HSE06 hybrid DFT gives ZrMoO5 (space group C2/c) a net magnetic moment of 0.00 μB/formula unit.
HSE06 hybrid DFT predicts that ScTiAu2 (space group P4/mmm) (remark: another spin order may be lower) has a net magnetic moment of 1.63 μB/formula unit.
r²SCAN+rVV10 gives RbSrBr3 (space group Pnma) a net magnetic moment of 0.00 μB/formula unit.
r²SCAN+rVV10 predicts that Zr(CO3)2 (space group P-1) has a net magnetic moment of 0.00 μB/formula unit.
r2SCAN meta-GGA predicts that Zr2CrPt9 (space group P4/mmm) has a net magnetic moment of 3.33 μB/formula unit.
HSE06 hybrid DFT gives USi (space group Pnma) (remark: other calculations of this phase find no net moment) a net magnetic moment of 2.10 μB/formula unit.
HSE06+D3 gives brucite Mg(OH)2 (space group P-3m1) a net magnetic moment of 0.00 μB/formula unit.
r2SCAN meta-GGA predicts that LiP3S2 (space group P-3m1) has a net magnetic moment of 0.00 μB/formula unit.
r2SCAN meta-GGA gives Mn4GaB4 (space group Immm) a net magnetic moment of 10.05 μB/formula unit.
r2SCAN meta-GGA gives Ti3Ge2Si (space group Pnma) a net magnetic moment of 0.00 μB/formula unit.
r²SCAN+rVV10 gives BeAl2SnAs4 (space group I-4) a net magnetic moment of 0.00 μB/formula unit.
r²SCAN+rVV10 gives Sb2Se2S (space group R3m) a net magnetic moment of 0.00 μB/formula unit.